CaSc2Pd2 (P4/mbm), (100) surface, 7.8 Å film
functional: r²SCAN+SOC
remark: doubtful: it includes the strain energy of another functional's geometry
specific surface energy: 1.14 J m-2

Mg3IrAg (Cmcm)
functional: r²SCAN
reflectance trough wavelength: 480 nm
reflectance at the dip minimum: 48 %